Calculated properties

We ran DFT (r2SCAN) on VN in R3̄m and found that its largest atomic moment is 1.09 μB, its magnetisation is 0.00 T, its size of the spin polarisation at Fermi level is 0.00 % and its lead of parallel spins over the best other order is -83 meV per magnetic atom. We ran DFT (r2SCAN) on CrCo₆Ga₅ in Cmmm and found that its largest atomic moment is 2.28 μB, its magnetisation is 0.00 T, its size of the spin polarisation at Fermi level is 0.00 % and its lead of parallel spins over the best other order is -9 meV per magnetic atom.